Simulation summary

Task: estimate the DFT-r2SCAN result for Zr6MoSb2 (P-62m).
Answer: modulus of the antimony nuclear quadrupole coupling e²Qq/h 11.8 MHz and highest zero-field quadrupole resonance frequency of the Sb nuclei 3.53 MHz

Task: estimate the DFT-r2SCAN result for NiPdIn4 (I4/mcm).
Answer: modulus of the palladium nuclear quadrupole coupling e²Qq/h 49.4 MHz, highest zero-field quadrupole resonance frequency of the Pd nuclei 14.8 MHz, Vzz at the In nucleus 13.7 ×10²¹ V/m², In-site field-gradient asymmetry parameter 0.82, modulus of the indium nuclear quadrupole coupling e²Qq/h 255 MHz and highest zero-field quadrupole resonance frequency of the In nuclei 40.1 MHz

Task: estimate the DFT-r2SCAN result for Li3Eu2NbN4 (C2/c).
Answer: modulus of the niobium nuclear quadrupole coupling e²Qq/h 40.8 MHz and highest zero-field quadrupole resonance frequency of the Nb nuclei 6.78 MHz

Task: estimate the DFT-r2SCAN result for Cu2InSe2S (Cc).
Answer: modulus of the sulfur nuclear quadrupole coupling e²Qq/h 8.27 MHz and highest zero-field quadrupole resonance frequency of the S nuclei 4.41 MHz

Q: What does DFT-r2SCAN give for SrMgPd2In4 (Amm2)?
A: The modulus of the magnesium nuclear quadrupole coupling e²Qq/h is 6.81 MHz and the highest zero-field quadrupole resonance frequency of the Mg nuclei is 1.84 MHz.

Q: What does DFT-r2SCAN give for LaMgAg4Al2 (R-3m)?
A: The modulus of the magnesium nuclear quadrupole coupling e²Qq/h is 1.26 MHz, the highest zero-field quadrupole resonance frequency of the Mg nuclei is 0.377 MHz, the Vzz at the Al nucleus is 0.65 ×10²¹ V/m², the Al-site field-gradient asymmetry parameter is 0.00, the modulus of the aluminum nuclear quadrupole coupling e²Qq/h is 2.30 MHz and the highest zero-field quadrupole resonance frequency of the Al nuclei is 0.691 MHz.

Q: What does r²SCAN+rVV10 give for Cs2Cu2NpSe4 (C2/m)?
A: The modulus of the copper nuclear quadrupole coupling e²Qq/h is 8.73 MHz and the highest zero-field quadrupole resonance frequency of the Cu nuclei is 4.54 MHz.

Task: estimate the DFT-r2SCAN result for YMgCo2Ge2 (P-3m1).
Answer: modulus of the germanium nuclear quadrupole coupling e²Qq/h 12.2 MHz and highest zero-field quadrupole resonance frequency of the Ge nuclei 2.03 MHz

Q: What does r²SCAN+rVV10 give for CsUTiTe5 (Pmma)?
A: The modulus of the titanium nuclear quadrupole coupling e²Qq/h is 17.3 MHz and the highest zero-field quadrupole resonance frequency of the Ti nuclei is 3.70 MHz.

Task: estimate the DFT-r2SCAN result for Li2TaNbS4 (P-6m2).
Answer: modulus of the tantalum nuclear quadrupole coupling e²Qq/h 518 MHz, highest zero-field quadrupole resonance frequency of the Ta nuclei 111 MHz, Vzz at the Nb nucleus -3.03 ×10²¹ V/m², Nb-site field-gradient asymmetry parameter 0.00, modulus of the niobium nuclear quadrupole coupling e²Qq/h 23.5 MHz and highest zero-field quadrupole resonance frequency of the Nb nuclei 3.91 MHz

Task: estimate the DFT-r2SCAN result for Cs2ZnF4 (I4/mmm).
Answer: modulus of the zinc nuclear quadrupole coupling e²Qq/h 16.6 MHz and highest zero-field quadrupole resonance frequency of the Zn nuclei 4.99 MHz

Q: What does DFT-r2SCAN give for BiNiSe (Pmn21)?
A: The modulus of the nickel nuclear quadrupole coupling e²Qq/h is 8.12 MHz, the highest zero-field quadrupole resonance frequency of the Ni nuclei is 4.19 MHz, the Vzz at the Se nucleus is 10.1 ×10²¹ V/m² and the Se-site field-gradient asymmetry parameter is 0.93.

Q: What does DFT-r2SCAN give for Pd2TiGe (I4/mmm)?
A: The modulus of the titanium nuclear quadrupole coupling e²Qq/h is 19.9 MHz, the highest zero-field quadrupole resonance frequency of the Ti nuclei is 4.26 MHz, the Vzz at the Ge nucleus is 12.7 ×10²¹ V/m², the Ge-site field-gradient asymmetry parameter is 0.00, the modulus of the germanium nuclear quadrupole coupling e²Qq/h is 60.1 MHz and the highest zero-field quadrupole resonance frequency of the Ge nuclei is 10.0 MHz.

Task: estimate the DFT-r2SCAN result for Mn2NiPd5 (I4/mmm).
Answer: modulus of the nickel nuclear quadrupole coupling e²Qq/h 15.8 MHz and highest zero-field quadrupole resonance frequency of the Ni nuclei 7.90 MHz

Task: estimate the DFT-r2SCAN result for LaSbP2 (Cm).
Answer: modulus of the antimony nuclear quadrupole coupling e²Qq/h 298 MHz and highest zero-field quadrupole resonance frequency of the Sb nuclei 86.5 MHz

Q: What does r²SCAN+rVV10 give for Cs2LiTaSe4 (Fddd)?
A: The modulus of the lithium nuclear quadrupole coupling e²Qq/h is 0.045 MHz, the highest zero-field quadrupole resonance frequency of the Li nuclei is 0.023 MHz, the Vzz at the Ta nucleus is -3.51 ×10²¹ V/m², the Ta-site field-gradient asymmetry parameter is 0.85, the modulus of the tantalum nuclear quadrupole coupling e²Qq/h is 269 MHz and the highest zero-field quadrupole resonance frequency of the Ta nuclei is 53.2 MHz.

Q: What does DFT-r2SCAN give for VMoP2 (Pmc2_1)?
A: The modulus of the molybdenum nuclear quadrupole coupling e²Qq/h is 3.60 MHz and the highest zero-field quadrupole resonance frequency of the Mo nuclei is 1.05 MHz.

Q: What does r²SCAN+rVV10 give for Rb3U3VS8 (R-3m)?
A: The modulus of the vanadium nuclear quadrupole coupling e²Qq/h is 1.90 MHz and the highest zero-field quadrupole resonance frequency of the V nuclei is 0.408 MHz.

Task: estimate the r²SCAN+rVV10 result for Rb2CaCdSb2 (Ibam).
Answer: modulus of the calcium nuclear quadrupole coupling e²Qq/h 1.73 MHz, highest zero-field quadrupole resonance frequency of the Ca nuclei 0.360 MHz, Vzz at the Cd nucleus -2.77 ×10²¹ V/m², Cd-site field-gradient asymmetry parameter 0.20, Vzz at the Sb nucleus -18.2 ×10²¹ V/m² and Sb-site field-gradient asymmetry parameter 0.57

Q: What does DFT-r2SCAN give for LaZn3Ge (Cmcm)?
A: The modulus of the germanium nuclear quadrupole coupling e²Qq/h is 9.57 MHz and the highest zero-field quadrupole resonance frequency of the Ge nuclei is 1.46 MHz.

Task: estimate the DFT-r2SCAN result for CaSc2Mg (P4mm).
Answer: modulus of the magnesium nuclear quadrupole coupling e²Qq/h 0.665 MHz and highest zero-field quadrupole resonance frequency of the Mg nuclei 0.200 MHz

Task: estimate the DFT-r2SCAN result for RbNa2AsO4 (I-42m).
Answer: modulus of the sodium nuclear quadrupole coupling e²Qq/h 4.25 MHz, highest zero-field quadrupole resonance frequency of the Na nuclei 2.12 MHz, Vzz at the As nucleus -0.041 ×10²¹ V/m², As-site field-gradient asymmetry parameter 0.00, modulus of the arsenic nuclear quadrupole coupling e²Qq/h 0.307 MHz and highest zero-field quadrupole resonance frequency of the As nuclei 0.154 MHz

Task: estimate the DFT-r2SCAN result for Tl2PaTaO8 (Cmmm).
Answer: modulus of the tantalum nuclear quadrupole coupling e²Qq/h 1085 MHz and highest zero-field quadrupole resonance frequency of the Ta nuclei 230 MHz

Q: What does DFT-r2SCAN give for SrCuZn2Al (Imm2)?
A: The modulus of the copper nuclear quadrupole coupling e²Qq/h is 3.85 MHz, the highest zero-field quadrupole resonance frequency of the Cu nuclei is 1.97 MHz, the Vzz at the Al nucleus is -0.98 ×10²¹ V/m², the Al-site field-gradient asymmetry parameter is 0.87, the modulus of the aluminum nuclear quadrupole coupling e²Qq/h is 3.49 MHz and the highest zero-field quadrupole resonance frequency of the Al nuclei is 0.941 MHz.

Q: What does DFT-r2SCAN give for SrCo2SbN (Cmcm)?
A: The modulus of the cobalt nuclear quadrupole coupling e²Qq/h is 75.8 MHz, the highest zero-field quadrupole resonance frequency of the Co nuclei is 16.1 MHz, the Vzz at the Sb nucleus is -3.65 ×10²¹ V/m², the Sb-site field-gradient asymmetry parameter is 0.21, the modulus of the antimony nuclear quadrupole coupling e²Qq/h is 47.9 MHz and the highest zero-field quadrupole resonance frequency of the Sb nuclei is 14.3 MHz.

Task: estimate the r²SCAN+rVV10 result for CsBiHg2Br8 (P-1).
Answer: modulus of the bismuth nuclear quadrupole coupling e²Qq/h 133 MHz and highest zero-field quadrupole resonance frequency of the Bi nuclei 21.8 MHz

Task: estimate the DFT-r2SCAN result for Zr2NiPdCu2Ga2 (P-4m2).
Answer: modulus of the nickel nuclear quadrupole coupling e²Qq/h 0.729 MHz, highest zero-field quadrupole resonance frequency of the Ni nuclei 0.364 MHz, Vzz at the Pd nucleus -0.19 ×10²¹ V/m², Pd-site field-gradient asymmetry parameter 0.00, modulus of the palladium nuclear quadrupole coupling e²Qq/h 2.97 MHz and highest zero-field quadrupole resonance frequency of the Pd nuclei 0.890 MHz

Q: What does DFT-r2SCAN give for CrPt6Ga (P4/mmm)?
A: The modulus of the gallium nuclear quadrupole coupling e²Qq/h is 0.850 MHz and the highest zero-field quadrupole resonance frequency of the Ga nuclei is 0.425 MHz.

Task: estimate the DFT-r2SCAN result for Pd2CuZn6 (P6/mmm).
Answer: modulus of the copper nuclear quadrupole coupling e²Qq/h 6.63 MHz, highest zero-field quadrupole resonance frequency of the Cu nuclei 3.31 MHz, Vzz at the Zn nucleus 3.10 ×10²¹ V/m², Zn-site field-gradient asymmetry parameter 0.71, modulus of the zinc nuclear quadrupole coupling e²Qq/h 9.14 MHz and highest zero-field quadrupole resonance frequency of the Zn nuclei 2.54 MHz

Task: estimate the DFT-r2SCAN result for MnCu6Ge2 (C2/m).
Answer: modulus of the germanium nuclear quadrupole coupling e²Qq/h 40.6 MHz and highest zero-field quadrupole resonance frequency of the Ge nuclei 6.76 MHz

Q: What does DFT-r2SCAN give for Hf2Ni4ZnIn (P-3m1)?
A: The modulus of the zinc nuclear quadrupole coupling e²Qq/h is 23.4 MHz, the highest zero-field quadrupole resonance frequency of the Zn nuclei is 7.03 MHz, the Vzz at the In nucleus is 19.2 ×10²¹ V/m², the In-site field-gradient asymmetry parameter is 0.00, the modulus of the indium nuclear quadrupole coupling e²Qq/h is 358 MHz and the highest zero-field quadrupole resonance frequency of the In nuclei is 59.6 MHz.

Task: estimate the DFT-r2SCAN result for LaCoZr2N4 (Cmcm).
Answer: modulus of the cobalt nuclear quadrupole coupling e²Qq/h 53.1 MHz, highest zero-field quadrupole resonance frequency of the Co nuclei 11.3 MHz, Vzz at the Zr nucleus -3.26 ×10²¹ V/m², Zr-site field-gradient asymmetry parameter 0.91, modulus of the zirconium nuclear quadrupole coupling e²Qq/h 13.9 MHz and highest zero-field quadrupole resonance frequency of the Zr nuclei 3.72 MHz